Simulation summary

I4/mmm MoSi2(001) on Pm-3n V3Ge(100) was studied in r²SCAN+rVV10, where its separation work equals 4.13 J/m2, its shortest nearest-neighbor distance across the interface equals 2.41 Å and its contact potential difference Φ(MoSi$_{2}$) − Φ(V$_{3}$Ge) equals 0.93 eV.